DFT results

Compound & Space group & System & Theory & Median speed (heat carriers along the best direction) [km/s] & Median lifetime (heat carriers along the best direction) [ps] \\
\hline
titanium trialuminide & I4/mmm & temp. 600 K & r2SCAN & 2.6 & 4.0 \\